Computed values

According to DFT-LDA, UGeS in I4/mmm has a unit cell volume of 218.6 Å³ and a number of formula units Z of 4. According to GGA-PBE, orthorhombic Pb2ZrNbO6 in Pmm2 has a conventional cell volume (10 atoms) of 143.9 Å³. According to r²SCAN, orthorhombic Sc3NiC4 in Immm has a volume of the unit cell of 177.6 Å³, a number of formula units Z of 2 and a volume per atom of 11.10 Å³. According to EAM (force field), Pd4Ni in I4/mmm has a unit cell volume (Z = 2) of 141.2 Å³. According to r²SCAN, tetragonal Sc2RhIn8 in P4/mmm has a volume of the conventional unit cell of 243.2 Å³, a number of formula units Z of 1 and a volume per atom of 22.11 Å³. According to r2SCANh, In4Al2Sb3As3 in P-4m2 has a unit cell volume (12 atoms) of 353.6 Å³. At the r²SCAN level, C15 HfCo2 in Fd-3m shows a conventional cell volume of 327.1 Å³ and a number of atoms in the cell of 24. According to r2SCAN+rVV10, cubic NbAs in Fm-3m has a unit cell volume (Z = 4) of 145.9 Å³. At the GGA-PBEsol level, Zr2B in P-3m1 shows a unit cell volume (Z = 2) of 98.64 Å³. At the r²SCAN level, monoclinic Ca2Zn2Ga3 in C2/m shows a unit-cell volume (14 atoms) of 282.0 Å³ and a volume per atom of 20.14 Å³. According to r²SCAN, tetragonal MoRh18Zn10B8 in P4/mbm has a cell volume (Z = 2) of 905.0 Å³. At the r²SCAN level, tetragonal LiAg2NbSe4 in P-42m shows a unit cell volume (8 atoms) of 238.9 Å³. At the r²SCAN level, triclinic Ag2NbO3 in P-1 shows a unit cell volume (24 atoms) of 351.4 Å³. According to r²SCAN, cubic La5Ru3In2 in I2_13 has a unit cell volume (40 atoms) of 1040 Å³ and a volume per atom of 25.99 Å³. According to r²SCAN, monoclinic IrCu3 in P2/c has a volume of the conventional unit cell (Z = 2) of 98.64 Å³. According to SevenNet-0 (machine-learned potential), bcc Fe has a unit cell volume of 23.04 Å³, a number of atoms in the cell of 2 and a volume per atom of 11.52 Å³. At the HSE level, tetragonal LaPt2Zn2 in P4/mmm shows a volume of the unit cell of 98.68 Å³ and a number of formula units Z of 1. At the r²SCAN level, orthorhombic Sr2Rh5Sn4 in Fmmm shows a unit cell volume of 969.3 Å³ and a number of atoms in the cell of 44. According to r²SCAN, Ca3AlN3 in P21/c has a unit cell volume of 407.1 Å³, a number of atoms in the cell of 28 and a volume per atom of 14.54 Å³. At the PBEsol+D3(BJ) level, trigonal CaCd2Sb2 in P-3m1 shows a unit-cell volume of 131.8 Å³, a number of formula units Z of 1 and a volume per atom of 26.36 Å³. At the r²SCAN level, tetragonal NbMnNi6 in P4/mmm shows a unit-cell volume of 93.12 Å³ and a number of formula units Z of 1. At the PET-MAD-S 1.6 (machine-learned potential) level, CuAu-I ordered InGaAs2 in P-4m2 shows a unit-cell volume of 102.3 Å³, a number of formula units Z of 1 and a volume per atom of 25.57 Å³. According to r²SCAN, orthorhombic CaMnAlO4 in Pnma has a unit cell volume of 344.1 Å³ and a number of formula units Z of 4. According to GGA-PBE, δ-V2O5 in C2/c has a unit cell volume of 297.1 Å³ and a number of atoms in the cell of 28. At the r2SCAN+U level, tetragonal PbCoCl4 in I-42d shows a volume of the unit cell of 673.7 Å³ and a number of atoms in the cell of 24. According to PET-OMat-S (machine-learned potential), orthorhombic LiGaS2 has a unit cell volume of 328.7 Å³, a number of formula units Z of 4 and a volume per atom of 20.54 Å³. At the MACE-MPA-0 (machine-learned potential) level, SnSiO4 in P63 shows a unit cell volume (12 atoms) of 237.1 Å³. According to rigid-ion Morse (force field), tetragonal Zn2MgSi2O7 in P-42_1m has a conventional cell volume of 318.1 Å³ and a number of atoms in the cell of 24. According to r²SCAN, Zr2CuH in I-4m2 has a unit cell volume of 121.9 Å³ and a number of formula units Z of 2. At the SevenNet-l3i5 (machine-learned potential) level, orthorhombic NiAg5Au2In16 in I222 shows a cell volume V (48 atoms) of 1096 Å³. At the optPBE-vdW level, Np2Rh2Al in P4/mbm shows a conventional cell volume (10 atoms) of 199.8 Å³ and a volume per atom of 19.98 Å³. At the r2SCAN+SOC level, tetragonal SrPdAuAsSb in P4/nmm shows a cell volume V of 228.3 Å³ and a number of formula units Z of 2.